Cs-Ag-Au compound Cs$_{2}$AgAu in Amm2, orthorhombic
functional: r²SCAN
shortest Ag–Au bond length: 2.85 Å
shortest Cs–Ag bond length: 3.59 Å
shortest Cs–Au bond length: 3.63 Å

VSeS in R$\bar{3}$m, rhombohedral
functional: r2SCAN+rVV10
DOS at E$_{F}$: 0.32 per eV per atom

SrAgSi in P63/mmc
functional: PET-OMat-S (machine-learned potential)
minimum optical phonon frequency ω$_{min}$ at the Γ point (imaginary modes negative): 61.66 cm⁻¹

praseodymium rhenium carbide (Pr$_{12}$Re$_{5}$C$_{15}$) in P$\bar{6}$2m, hexagonal
functional: r²SCAN
Pr 5d contribution to N(E$_{F}$) in states per eV per Pr atom: 0.33
Re 5d contribution to N(E$_{F}$) in states per eV per Re atom: 0.22
C 2p contribution to N(E$_{F}$) in states per eV per C atom: 0.077

Y-Ni-Rh-Al compound Y$_{2}$NiRhAl$_{4}$ in Amm2, orthorhombic
functional: r²SCAN
bandwidth of hyperbolic dispersion: 0.00 eV
absorptive part ε$_{2}$ of the interband dielectric function averaged from 800 to 2500 nm: 30

AlAs/In$_{0.5}$Al$_{0.5}$As$_{0.25}$P$_{0.75}$ heterojunction, coherently strained to (001)-oriented GaAs
functional: HSE06+SOC
ΔE$_{c}$ (In$_{0.5}$Al$_{0.5}$As$_{0.25}$P$_{0.75}$ relative to AlAs): 0.113 eV
ΔE$_{v}$ (AlAs relative to In$_{0.5}$Al$_{0.5}$As$_{0.25}$P$_{0.75}$): 0.024 eV
calculated band gap E$_{g}$ of AlAs: 1.971 eV
calculated band gap E$_{g}$ of In$_{0.5}$Al$_{0.5}$As$_{0.25}$P$_{0.75}$: 2.109 eV

calcium nickel oxide (CaNi$_{2}$O$_{4}$) in P2/c, monoclinic, temperature: 600 K
functional: r2SCAN+U
a-axis phonon thermal conductivity κ$_{ph}$: 3.6 W/(m·K)
lattice thermal conductivity along [010]: 5.2 W/(m·K)
lattice thermal conductivity along the c axis: 3.2 W/(m·K)

Cr3GeC in Cmcm, (010) surface, ending in Ge over 2 Cr
functional: r²SCAN
isotropic part of the surface stress tensor (positive for tension): -0.6 N/m

ordered Mg$_{1.5}$Cd$_{1.5}$Rh in P$\bar{6}$2m, hexagonal
functional: r²SCAN
position of the reflectivity dip: 450 nm
minimum reflectance of the dip: 53 %

calcium indium oxide (CaIn$_{2}$O$_{4}$) in Fd$\bar{3}$m, cubic, electron transport
functional: r2SCAN+SOC
S at carrier concentration 1e+18 cm⁻³ and T = 900 K: -490 μV/K
S at carrier concentration 1e+19 cm⁻³ and T = 900 K: -295 μV/K
S at carrier concentration 1e+20 cm⁻³ and T = 900 K: -123 μV/K

C$_{14}$H$_{8}$Se$_{2}$ in P2$_{1}$/c, monoclinic
functional: HSE06
calculated E$_{gap}$: 3.10 eV

Fe-Co-Pd compound Fe$_{3}$Co$_{3}$Pd$_{2}$ in P4mm, tetragonal
functional: EAM (force field)
remark: without LO-TO splitting
highest-frequency Γ mode without LO–TO splitting: 292 cm⁻¹

HfSn$_{3}$SSe$_{7}$ in P3m1, trigonal, (0001) biaxial strain, ε = +2.4%
functional: r2SCAN+D3(BJ)
remark: without LO-TO splitting
highest-frequency Γ mode without LO–TO splitting: 302 cm⁻¹

V-Co-In compound VCo$_{3}$In$_{2}$ in P4/mmm, tetragonal
functional: r²SCAN
average volume per atom: 14.1 A^3/atom

silver titanium fluoride (Ag$_{3}$TiF$_{7}$) in R3m, rhombohedral, under uniaxial strain of +1% in the [11$\bar{2}$0] direction
functional: PET-MAD-S 1.6 (machine-learned potential)
average volume per atom: 13.2 A^3/atom

ordered Al$_{0.5}$Ga$_{1.5}$NP in P3m1, trigonal
functional: HSE06
remark: doubtful: differences from other cells or methods may come from unequal k-meshes, smearings or other settings
minimum optical phonon frequency ω$_{min}$ at the Γ point (imaginary modes negative): 77.10 cm⁻¹